Simulation summary

Formula; Space group; Theory; Result
cubic Ce3HgN; #221; PBE; "largest atomic magnetic moment 0.64 μ_B; magnetization 0.24 T; abs(P(EF)) 39 %; min(E_non-FM) − EFM 17 meV per magnetic atom"
monoclinic KOsCl6; #12; r2SCAN+rVV10; "largest atomic magnetic moment 1.55 μ_B; magnetization 0.00 T; min(E_non-FM) − EFM -28 meV per magnetic atom"
orthorhombic CrNiRh; #74; r2SCAN; "largest atomic magnetic moment 2.77 μ_B; magnetization 0.00 T; abs(P(EF)) 0.0 %; min(E_non-FM) − EFM -193 meV per magnetic atom"
cubic Zn4Fe4N7; #216; r2SCAN; "largest atomic magnetic moment 3.15 μ_B; magnetization 0.00 T; abs(P(EF)) 0.0 %; min(E_non-FM) − EFM -265 meV per magnetic atom"